## Cs3SbO3 [P2_13]
r2SCAN, averaged at 300 K results
mean hole mass: 4.45 mₑ

## Nb3TeCl7 [P3m1]
HSE06 hybrid DFT results
theoretical band gap: 1.6 eV